Computed values

We ran PET-MAD-S 1.6 (machine-learned potential) on RaCaBr₄ (C2/m, no. 12) and found that its unit cell volume (Z = 2) is 426.8 Å³ and its volume per atom is 35.57 Å³. When La₃NiInS₇ (P6₃, no. 173) is calculated with r²SCAN, the unit-cell volume is 565.7 Å³ and the number of formula units Z is 2. When TaPtSi (Cmcm, no. 63) is calculated with MS-B86bl, the cell volume (12 atoms) is 181.3 Å³ and the volume per atom is 15.10 Å³. When In2Se (P63/mmc) is calculated with LDA, the cell volume (Z = 2) is 158.8 Å³. When wurtzite aluminum arsenide is calculated with r2SCAN+rVV10, the unit cell volume (Z = 2) is 90.96 Å³. When normal spinel magnesium aluminate is calculated with PBEsol, the conventional cell volume (56 atoms) is 532.5 Å³. When Co₂Cu₅ (C2/m, no. 12) is calculated with EAM (force field), the cell volume is 162.9 Å³, the number of formula units Z is 2 and the volume per atom is 11.64 Å³. When EuNi₇In₆ (Ibam, no. 72) is calculated with PBE+U, the volume of the unit cell is 958.7 Å³ and the number of formula units Z is 4.